DFT results

Calculations on Rh2 Sr1 Ta1 (space group P4/mmm) with DFT (r2SCAN) yield an EFG tensor eigenvalue V_zz for Sr of -13.7 ×10²¹ V/m², an EFG asymmetry parameter η at the Sr site of 0.00, an absolute value of eQV_zz/h at the strontium nucleus of 101 MHz, a highest zero-field quadrupole resonance frequency of the Sr nuclei of 16.8 MHz, an EFG tensor eigenvalue V_zz for Ta of 5.02 ×10²¹ V/m² and an EFG asymmetry parameter η at the Ta site of 0.00. Calculations on Al2 In1 N4 Sc1 (space group C2/m) (biaxial ε_∥ = +2%, (001) plane) with MACE-MPA-0 (machine-learned potential) yield an energy relative to the unstrained structure of 9.367 meV atom⁻¹ and an avg. in-plane stress (+ = tension) of 6.972 GPa. With r²SCAN+rVV10 shifted to the HSE06 gap, we obtain for Cs1 Gd1 Se1 Te1 (space group P63mc) an ordinary refractive index at 589 nm of 2.77 and a refractive index along the c axis at 589 nm of 2.55. Calculations on Mg2GaAl2 (space group P2/m) with hybrid DFT (HSE06) yield a lowest optical-branch frequency at the BZ center (negative for an imaginary mode) of 78.71 cm^-1. With hybrid DFT (HSE06), we obtain for Pa2Se4Cl (space group Ima2) a calculated minimum direct band gap of 1.14 eV. Calculations on In1 S1 (space group P-6m2) with r²SCAN+SOC yield an intrinsic electrical conductivity in the a direction divided by the relaxation time at 900 K of 0.0016 ×10¹⁸ per Ω m s and an intrinsic c-axis conductivity per unit relaxation time (σ_c/τ) at T = 900 K of 0.0032 ×10¹⁸ per Ω m s. With DFT (r2SCAN), we obtain for a random alloy of In0.633Ga0.367N (space group P63mc) a V/N of 13.9 Å3/atom. With DFT (r2SCAN), we obtain for Cd3 Ho1 (space group Cmcm) an ε_2 at 0.5 eV excluding the intraband (Drude) term of 61, an ε_2 at 0.75 eV excluding the intraband (Drude) term of 46, an ε_2 at 1 eV excluding the intraband (Drude) term of 32, an ε_2 at 1.25 eV excluding the intraband (Drude) term of 31, an ε_2 at 1.5 eV excluding the intraband (Drude) term of 24 and an ε_2 at 2 eV excluding the intraband (Drude) term of 15.